DFT results

| crystal | symmetry | functional | net moment with spins free to turn [μB per formula unit] |
|---|---|---|---|
| InFe3O6 | Ia-3, No. 206 | r2SCAN+U, by a search for non-collinear orders | 0.00 |